With DFT (r2SCAN), we obtain for ScInIrO6 [P-31c] (at 600 K) a median free path (heat carriers) of 27 nm, a median speed (heat carriers) of 2.8 km/s and a median lifetime (heat carriers) of 9.6 ps.